orthorhombic PaIn2SrCl8 in Pmmm / r2SCAN+rVV10 / net magnetization 0.00 μB/atom
hexagonal Au3V in P63/mmc / LDA (remark: not the ground state) / net magnetization 0.61 μB/atom
FeCrW2N4 in P21/m / r²SCAN / net magnetization 0.00 μB/atom
tetragonal Pd2PtCo in I-4m2, lattice fixed to that of CoPtNi2 / r²SCAN / net magnetization 0.72 μB/atom
Ce2O3 in P-3m1, -3% biaxial strain in the (11-20) plane / PBEsol / net magnetization 0.40 μB/atom
Mo2MnFe5B2 in P4/mbm / r²SCAN / net magnetization 0.00 μB/atom
tetragonal TaAgLi2Te4 in P-42m / r²SCAN / net magnetization 0.00 μB/atom
rhombohedral CrMn2ZnO6 in R3, +0.75% isotropic strain within the (0001) plane / SOGGA11 / net magnetization 0.40 μB/atom
orthorhombic GaY3Se2 in Immm / r²SCAN / net magnetization 0.00 μB/atom
L10 GaTi / r²SCAN / net magnetization 0.00 μB/atom
monoclinic AuFe2As in Cm / r2SCAN+rVV10 (remark: the magnetic order is undecided) / net magnetization 1.09 μB/atom
rhombohedral Al12CrMg16 in R3m / r²SCAN / net magnetization 0.00 μB/atom
tetragonal AlKSi2P4 in I-4m2 / r²SCAN / net magnetization 0.00 μB/atom
tetragonal NbBa4As4 in P42/nmc / r2SCAN+rVV10 / net magnetization 0.10 μB/atom
Cd2ZnSe2S in Cmc21 / r²SCAN / net magnetization 0.00 μB/atom
rhombohedral Co10Mn4CrSi5 in R-3m / r²SCAN / net magnetization 1.20 μB/atom
triclinic InPtF6 in P-1 / r²SCAN / net magnetization 0.00 μB/atom
hexagonal Ru7B3 in P63mc / r²SCAN / net magnetization 0.00 μB/atom
tetragonal ZnSb2O4 in P42/mbc / r²SCAN / net magnetization 0.00 μB/atom
tetragonal SnPdTe2 in I-42d / r2SCAN+rVV10 / net magnetization 0.00 μB/atom
hexagonal Ni3Cs2C14Te4 in P6/m / r²SCAN / net magnetization 0.00 μB/atom
monoclinic Cu2CsF5 in P21/c / r2SCAN+U / net magnetization 0.00 μB/atom
cubic TiBaF6 in Fm-3m / r2SCAN+U+rVV10 / net magnetization 0.00 μB/atom
monoclinic MoZrTi2S8 in P2/m, lattice fixed to that of Ti2ZrMoSe8 / mBEEF / net magnetization 0.17 μB/atom
orthorhombic FeTa2B2 in Cmmm / r²SCAN / net magnetization 0.00 μB/atom
monoclinic PuNaCl5 in C2/c / r2SCAN+rVV10 / net magnetization 0.57 μB/atom
orthorhombic TiLu2O5 in Ama2 / r²SCAN / net magnetization 0.00 μB/atom
triclinic Ta6Cu11O26 in P-1 / r2SCAN+U / net magnetization 0.00 μB/atom
tetragonal Pt2Co in I4/mmm / WC / net magnetization 0.86 μB/atom
tetragonal Co2LaGe2 in P4/nmm / r²SCAN / net magnetization 0.00 μB/atom
triclinic CuS2C2O6F6 in P-1, two-dimensional (2D) nanosheet, 1-layer / HISS / net magnetization 0.06 μB/atom
orthorhombic PtTmGe2 in Immm / r²SCAN (remark: 4f moments left out) / net magnetization 0.00 μB/atom